* SrIrO6I in P312: PBEsol+U unit cell volume 129.1 Å³, number of formula units Z 1
* Al₂SeS in #187: LDA unit cell volume 178.3 Å³, number of formula units Z 2, volume per atom 22.29 Å³
* t-zirconium oxide: rigid-ion Morse (force field) (remark: doubtful) unit cell volume (6 atoms) 66.03 Å³
* YPt₂In in #194: r2SCAN unit cell volume 161.4 Å³, number of formula units Z 2, volume per atom 20.18 Å³
* cubic magnesium silicide: PBEsol unit cell volume (12 atoms) 252.7 Å³
* ScHf₃Ti₂ in #38: HSE03 unit cell volume (12 atoms) 253.1 Å³
* CuAl2AsTe2 in I-4m2: PBEsol unit cell volume (12 atoms) 306.5 Å³
* Gd₂La₂O₃N in #6: r2SCAN unit cell volume 128.1 Å³, number of atoms in the cell 8
* MgPd₂Sb in #71: HSE06 unit cell volume 136.2 Å³, number of formula units Z 2
* NiPd3Te2 in Ibam: r2SCAN unit cell volume 433.2 Å³, number of atoms in the cell 24
* copper aluminum telluride (CuAlTe₂) in #6: HSE06+D3 (remark: doubtful) unit cell volume 106.1 Å³, number of atoms in the cell 4
* Eu₃Br₅Cl in #44: r2SCAN+rVV10 unit cell volume 566.6 Å³, number of atoms in the cell 18
* NiAs-type zirconium monotelluride: r2SCAN+D4 unit cell volume (Z = 2) 95.68 Å³
* CoRhAs₂ in #164: r2SCAN unit cell volume 58.94 Å³, number of atoms in the cell 4, volume per atom 14.74 Å³
* Ti2Ni2CuAl5 in P4/mbm: EAM (force field) unit cell volume (Z = 2) 318.4 Å³, volume per atom 15.92 Å³
* BeInAlSe₄ in #82: r2SCAN unit cell volume (14 atoms) 339.7 Å³
* Sc2Zr3N4 in P-3m1: PET-OMAD-S (machine-learned potential) unit cell volume 115.4 Å³, number of atoms in the cell 9, volume per atom 12.82 Å³
* Cu₂ZnSiS₃Te in #8: PBEsol unit cell volume 310.1 Å³, number of atoms in the cell 16
* Ca5MgP4 in Pmn21: r2SCAN+rVV10 unit cell volume (20 atoms) 485.6 Å³
* YRuIn₂ in #63: r2SCAN unit cell volume 348.0 Å³, number of atoms in the cell 16
* cubic double perovskite barium zinc tungstate: LDA+U unit cell volume 512.0 Å³, number of formula units Z 4
* CaNi₂H₆ in #191: r2SCAN unit cell volume (Z = 1) 71.28 Å³
* SiSn in P3m1: BLYP unit cell volume 178.4 Å³, number of formula units Z 3
* Li2MoO3(TeO3) in P21/c: MS2 unit cell volume 482.8 Å³, number of formula units Z 4
* rutile ZnF2 in P42/mnm: PET-OMAD-S (machine-learned potential) unit cell volume (Z = 2) 69.76 Å³
* strontium iodide (SrI₂) in #136: HSE06 unit cell volume 297.0 Å³, number of formula units Z 2
* lead titanium oxide (PbTiO₃) in #38: PBE unit cell volume 130.8 Å³, number of atoms in the cell 10, volume per atom 13.08 Å³
* ullmannite-type BiIrSe: r2SCAN+rVV10 unit cell volume 252.4 Å³, number of formula units Z 4, volume per atom 21.03 Å³
* KPbIrH₆ in #216: r2SCAN unit cell volume (Z = 4) 456.3 Å³
* ScRuNiIn in #216: TPSS unit cell volume 252.0 Å³, number of formula units Z 4
* CdCu₂SiSe₄ in #121: r2SCAN unit cell volume 358.2 Å³, number of formula units Z 2
* caesium telluride (Cs₂Te) in #194: r2SCAN+rVV10 unit cell volume 338.4 Å³, number of atoms in the cell 6, volume per atom 56.40 Å³